Calculated properties

Crystal & Symmetry & Functional & Remark & Total spin moment per formula unit [μB] \\
\hline
NbTa$_{2}$Se$_{2}$S$_{4}$ & Cmcm & vdW-DF3-opt2 & - & 0.00 \\
PtRhMn$_{2}$ & P4/mmm & DFT (PBE) & - & 0.00 \\
La3BiSe3 & Cc & r²SCAN+rVV10 & - & 0.00 \\
Cr$_{11}$K$_{3}$S$_{18}$ & C2/m & r2SCAN meta-GGA & - & 0.00 \\
Li4Cr3AlO8 & C2 & r2SCAN meta-GGA & another spin order may be lower & 2.99 \\
Li2CrOF5 & Cm & TM & another spin order may be lower & 1.00 \\
VInTe$_{2}$Se$_{2}$ & P$\bar{6}$m2 & optB88-vdW & another spin order may be lower & 1.19 \\
ZnMgK$_{2}$F$_{6}$ & P4/mmm & r2SCAN meta-GGA & - & 0.00 \\
CoSb$_{2}$Te$_{5}$ & R$\bar{3}$m & r²SCAN+rVV10 & - & 0.00 \\
TiFe$_{2}$O$_{5}$ & Cc & r²SCAN+U & - & 0.00 \\
Cu$_{2}$CdMgO$_{4}$ & Pm & r2SCAN meta-GGA & another spin order may be lower & 1.95 \\
zircon-type VLuO$_{4}$ & I4$_{1}$/amd & r2SCAN meta-GGA & - & 0.00 \\